MgMn$_{4}$N$_{5}$ (magnesium manganese nitride) (I4/m, tetragonal) by r²SCAN → total magnetization per formula unit 0.00 μB
Na$_{4}$IrO$_{4}$ (sodium iridium oxide) (C2/m, monoclinic) by r²SCAN (remark: another spin order may be lower) → total magnetization per formula unit 3.00 μB